- ThNI in P4/nmm: r2SCAN+rVV10 total magnetic moment 0.00 μB/formula unit
- RaHfF6 in R-3: PBE0 total magnetic moment 0.00 μB/formula unit